{"compound": "GaAlS3", "space_group": "Cc", "method": "PBEsol", "cell volume V (Z = 4) [Å³]": 425.3}
{"compound": "W3Ru3Ir2", "space_group": "Pmmm", "method": "r2SCAN", "unit cell volume (8 atoms) [Å³]": 116.0}
{"compound": "Fe3Ni", "space_group": "Cmmm", "method": "r2SCAN", "unit cell volume (Z = 2) [Å³]": 91.92}
{"compound": "YSc4InN6", "space_group": "P4mm", "method": "PBEsol", "conventional cell volume (Z = 1) [Å³]": 144.1}
{"compound": "CaMgNi2N2", "space_group": "P-4m2", "method": "r2SCAN", "unit cell volume [Å³]": 79.50, "number of atoms in the cell": 6}
{"compound": "WRuSi", "space_group": "F-43m", "method": "PBE", "volume of the conventional unit cell (Z = 4) [Å³]": 197.6}
{"compound": "SrCaZr2O6", "space_group": "Pmn2_1", "method": "r2SCAN", "volume of the conventional unit cell [Å³]": 269.1, "number of formula units Z": 2}
{"compound": "Nb2Ga", "space_group": "I4/mmm", "method": "r2SCAN+SOC", "volume of the unit cell [Å³]": 102.8, "number of formula units Z": 2}
{"compound": "ordered In0.5Ga0.5N", "space_group": "P2/m", "method": "PBEsol", "unit cell volume [Å³]": 132.3, "number of atoms in the cell": 12, "volume per atom [Å³]": 11.02}
{"compound": "LiAgReI6", "space_group": "R3", "method": "rev-vdW-DF2", "volume of the conventional unit cell (hexagonal axes) [Å³]": 878.5, "number of formula units Z": 3, "volume per atom [Å³]": 32.54}
{"compound": "Pb2SnSSe2", "space_group": "P-3m1", "method": "vdW-DF2", "conventional cell volume [Å³]": 189.1, "number of formula units Z": 1}
{"compound": "Sr3In2SnGe", "space_group": "Imm2", "method": "PET-OMat-S (machine-learned potential)", "cell volume (14 atoms) [Å³]": 462.4}